{"compound": "Sc4C2Bi", "space_group": "R-3m", "method": "DFT (r2SCAN)", "energy above hull [meV/atom]": 61, "cohesive energy [eV/atom]": 5.48, "states at Fermi level [per eV per atom]": 0.30, "unenhanced Sommerfeld coefficient [mJ/(mol K²)]": 4.90, "density [g/cm³]": 5.28, "formation energy with spin-orbit coupling [eV/atom]": -0.664}
{"compound": "Y4GeCSb", "space_group": "Cmcm", "method": "DFT (r2SCAN)", "energy above hull [meV/atom]": 36, "cohesive energy [eV/atom]": 5.24, "states at Fermi level [per eV per atom]": 0.54, "unenhanced Sommerfeld coefficient [mJ/(mol K²)]": 8.89, "density [g/cm³]": 5.38, "formation energy with spin-orbit coupling [eV/atom]": -0.882}
{"compound": "ZnCu4Ni3", "space_group": "C2/m", "method": "DFT (r2SCAN)", "energy above hull [meV/atom]": 46, "cohesive energy [eV/atom]": 3.89, "states at Fermi level [per eV per atom]": 0.47, "unenhanced Sommerfeld coefficient [mJ/(mol K²)]": 8.88, "density [g/cm³]": 9.19}
{"compound": "Rh3MnSr2Ge4", "space_group": "P-4m2", "method": "DFT (r2SCAN)", "energy above hull [meV/atom]": 131, "cohesive energy [eV/atom]": 4.50, "states at Fermi level [per eV per atom]": 0.66, "unenhanced Sommerfeld coefficient [mJ/(mol K²)]": 15.5, "density [g/cm³]": 7.21}
{"compound": "Al2ZrSc2", "space_group": "Cmcm", "method": "DFT (r2SCAN)", "energy above hull [meV/atom]": 51, "cohesive energy [eV/atom]": 4.58, "states at Fermi level [per eV per atom]": 0.27, "unenhanced Sommerfeld coefficient [mJ/(mol K²)]": 3.15, "density [g/cm³]": 3.86}
{"compound": "Mg2YLa4", "space_group": "R-3m", "method": "DFT (r2SCAN)", "energy above hull [meV/atom]": 61, "cohesive energy [eV/atom]": 3.34, "states at Fermi level [per eV per atom]": 1.11, "unenhanced Sommerfeld coefficient [mJ/(mol K²)]": 18.27, "density [g/cm³]": 4.91}
{"compound": "TiZrMgSc", "space_group": "P4mm", "method": "DFT (r2SCAN)", "energy above hull [meV/atom]": 66, "cohesive energy [eV/atom]": 3.99, "states at Fermi level [per eV per atom]": 0.76, "unenhanced Sommerfeld coefficient [mJ/(mol K²)]": 7.16, "density [g/cm³]": 3.95}
{"compound": "NpMn2Na3S6", "space_group": "C2/m", "method": "DFT (r2SCAN)", "energy above hull [meV/atom]": 28, "cohesive energy [eV/atom]": 4.06, "states at Fermi level [per eV per atom]": 0.36, "unenhanced Sommerfeld coefficient [mJ/(mol K²)]": 10.2, "density [g/cm³]": 4.13, "formation energy with spin-orbit coupling [eV/atom]": -1.412}
{"compound": "Cu2AuZn8", "space_group": "Imm2", "method": "DFT (r2SCAN)", "energy above hull [meV/atom]": 53, "cohesive energy [eV/atom]": 2.17, "states at Fermi level [per eV per atom]": 0.22, "unenhanced Sommerfeld coefficient [mJ/(mol K²)]": 5.8, "density [g/cm³]": 9.06, "formation energy with spin-orbit coupling [eV/atom]": -0.082}
{"compound": "Sn5Ru3La2", "space_group": "Ibam", "method": "DFT (r2SCAN)", "energy above hull [meV/atom]": 4, "cohesive energy [eV/atom]": 4.82, "states at Fermi level [per eV per atom]": 0.22, "unenhanced Sommerfeld coefficient [mJ/(mol K²)]": 5.1, "density [g/cm³]": 8.67, "formation energy with spin-orbit coupling [eV/atom]": -0.517}
{"compound": "MoV6Ge2", "space_group": "C2/m", "method": "DFT (r2SCAN)", "energy above hull [meV/atom]": 97, "cohesive energy [eV/atom]": 4.86, "states at Fermi level [per eV per atom]": 0.83, "unenhanced Sommerfeld coefficient [mJ/(mol K²)]": 17.73, "density [g/cm³]": 7.39}
{"compound": "InNi2Sr2", "space_group": "Immm", "method": "DFT (r2SCAN)", "energy above hull [meV/atom]": 114, "cohesive energy [eV/atom]": 3.20, "states at Fermi level [per eV per atom]": 0.68, "unenhanced Sommerfeld coefficient [mJ/(mol K²)]": 8.05, "density [g/cm³]": 5.70}
{"compound": "TcMo2Se4", "space_group": "P-1", "method": "DFT (r2SCAN)", "energy above hull [meV/atom]": 0.0, "cohesive energy [eV/atom]": 4.61, "states at Fermi level [per eV per atom]": 0.14, "unenhanced Sommerfeld coefficient [mJ/(mol K²)]": 2.38, "density [g/cm³]": 6.52}
{"compound": "AuPtMn2Sb2", "space_group": "R3m", "method": "DFT (r2SCAN)", "energy above hull [meV/atom]": 15, "cohesive energy [eV/atom]": 3.86, "states at Fermi level [per eV per atom]": 0.20, "unenhanced Sommerfeld coefficient [mJ/(mol K²)]": 2.82, "density [g/cm³]": 9.82, "formation energy with spin-orbit coupling [eV/atom]": -0.424}
{"compound": "Al3Ga5La2", "space_group": "Ibam", "method": "DFT (r2SCAN)", "energy above hull [meV/atom]": 37, "cohesive energy [eV/atom]": 3.80, "states at Fermi level [per eV per atom]": 0.34, "unenhanced Sommerfeld coefficient [mJ/(mol K²)]": 8.1, "density [g/cm³]": 5.69}
{"compound": "Ga9Au2Ca3", "space_group": "Immm", "method": "DFT (r2SCAN)", "energy above hull [meV/atom]": 43, "cohesive energy [eV/atom]": 3.26, "states at Fermi level [per eV per atom]": 0.23, "unenhanced Sommerfeld coefficient [mJ/(mol K²)]": 7.7, "density [g/cm³]": 7.08, "formation energy with spin-orbit coupling [eV/atom]": -0.504}
{"compound": "Co2ErB2", "space_group": "I4/mmm", "method": "DFT (r2SCAN)", "energy above hull [meV/atom]": 0.0, "states at Fermi level [per eV per atom]": 0.30, "unenhanced Sommerfeld coefficient [mJ/(mol K²)]": 3.50, "density [g/cm³]": 8.95}
{"compound": "Al2GaAg8", "space_group": "C2/m", "method": "DFT (r2SCAN)", "energy above hull [meV/atom]": 38, "cohesive energy [eV/atom]": 3.02, "states at Fermi level [per eV per atom]": 0.27, "unenhanced Sommerfeld coefficient [mJ/(mol K²)]": 7.0, "density [g/cm³]": 8.92}
{"compound": "Rh12Y2P7", "space_group": "P-3", "method": "DFT (r2SCAN)", "energy above hull [meV/atom]": 19, "cohesive energy [eV/atom]": 5.65, "states at Fermi level [per eV per atom]": 0.63, "unenhanced Sommerfeld coefficient [mJ/(mol K²)]": 31.1, "density [g/cm³]": 8.94}
{"compound": "Ba3MgAg2", "space_group": "P4/mmm", "method": "DFT (r2SCAN)", "energy above hull [meV/atom]": 42, "cohesive energy [eV/atom]": 2.42, "states at Fermi level [per eV per atom]": 0.91, "unenhanced Sommerfeld coefficient [mJ/(mol K²)]": 12.90, "density [g/cm³]": 4.95}
{"compound": "PbRu2Th2", "space_group": "Cmmm", "method": "DFT (r2SCAN)", "energy above hull [meV/atom]": 0.0, "cohesive energy [eV/atom]": 6.00, "states at Fermi level [per eV per atom]": 0.55, "unenhanced Sommerfeld coefficient [mJ/(mol K²)]": 6.50, "density [g/cm³]": 12.11, "formation energy with spin-orbit coupling [eV/atom]": -0.551}
{"compound": "PuNpO6Br2", "space_group": "C2/m", "method": "DFT (r2SCAN)", "energy above hull [meV/atom]": 89, "cohesive energy [eV/atom]": 4.91, "states at Fermi level [per eV per atom]": 0.40, "unenhanced Sommerfeld coefficient [mJ/(mol K²)]": 9.4, "density [g/cm³]": 5.79, "formation energy with spin-orbit coupling [eV/atom]": -2.230}
{"compound": "InPd4La2Ge3", "space_group": "P-4m2", "method": "DFT (r2SCAN)", "energy above hull [meV/atom]": 13, "cohesive energy [eV/atom]": 4.69, "states at Fermi level [per eV per atom]": 0.55, "unenhanced Sommerfeld coefficient [mJ/(mol K²)]": 12.9, "density [g/cm³]": 8.52}
{"compound": "CrNi12Al3", "space_group": "P4/mmm", "method": "DFT (r2SCAN)", "energy above hull [meV/atom]": 2, "cohesive energy [eV/atom]": 4.70, "states at Fermi level [per eV per atom]": 0.67, "unenhanced Sommerfeld coefficient [mJ/(mol K²)]": 25.3, "density [g/cm³]": 7.95}
{"compound": "Au3Ge4", "space_group": "C2/m", "method": "DFT (r2SCAN)", "energy above hull [meV/atom]": 133, "cohesive energy [eV/atom]": 3.55, "states at Fermi level [per eV per atom]": 0.32, "unenhanced Sommerfeld coefficient [mJ/(mol K²)]": 5.32, "density [g/cm³]": 10.43, "formation energy with spin-orbit coupling [eV/atom]": 0.114}
{"compound": "Ga3Pt12Ti", "space_group": "P4/mmm", "method": "DFT (r2SCAN)", "energy above hull [meV/atom]": 5, "cohesive energy [eV/atom]": 5.68, "states at Fermi level [per eV per atom]": 0.60, "unenhanced Sommerfeld coefficient [mJ/(mol K²)]": 22.7, "density [g/cm³]": 18.02, "formation energy with spin-orbit coupling [eV/atom]": -0.571}
{"compound": "In9Cu4Y11", "space_group": "Cmmm", "method": "DFT (r2SCAN)", "energy above hull [meV/atom]": 3, "cohesive energy [eV/atom]": 3.98, "states at Fermi level [per eV per atom]": 0.62, "unenhanced Sommerfeld coefficient [mJ/(mol K²)]": 35.0, "density [g/cm³]": 6.48}
{"compound": "Pt4WV", "space_group": "P4/mmm", "method": "DFT (r2SCAN)", "energy above hull [meV/atom]": 33, "cohesive energy [eV/atom]": 6.34, "states at Fermi level [per eV per atom]": 0.61, "unenhanced Sommerfeld coefficient [mJ/(mol K²)]": 8.64, "density [g/cm³]": 18.74, "formation energy with spin-orbit coupling [eV/atom]": -0.425}
{"compound": "AlNi2Sc", "space_group": "P6_3/mmc", "method": "DFT (r2SCAN)", "energy above hull [meV/atom]": 80, "cohesive energy [eV/atom]": 4.77, "states at Fermi level [per eV per atom]": 0.77, "unenhanced Sommerfeld coefficient [mJ/(mol K²)]": 7.32, "density [g/cm³]": 5.55}
{"compound": "InPt4Y2Ge3", "space_group": "P-4m2", "method": "DFT (r2SCAN)", "energy above hull [meV/atom]": 60, "cohesive energy [eV/atom]": 5.42, "states at Fermi level [per eV per atom]": 0.53, "unenhanced Sommerfeld coefficient [mJ/(mol K²)]": 12.4, "density [g/cm³]": 11.27, "formation energy with spin-orbit coupling [eV/atom]": -0.901}
{"compound": "Ga3Ag2Sc2", "space_group": "Cmcm", "method": "DFT (r2SCAN)", "energy above hull [meV/atom]": 86, "cohesive energy [eV/atom]": 3.58, "states at Fermi level [per eV per atom]": 0.57, "unenhanced Sommerfeld coefficient [mJ/(mol K²)]": 9.45, "density [g/cm³]": 6.55}
{"compound": "ZrScGe", "space_group": "P-62m", "method": "DFT (r2SCAN)", "energy above hull [meV/atom]": 51, "cohesive energy [eV/atom]": 5.29, "states at Fermi level [per eV per atom]": 0.71, "unenhanced Sommerfeld coefficient [mJ/(mol K²)]": 5.04, "density [g/cm³]": 5.73}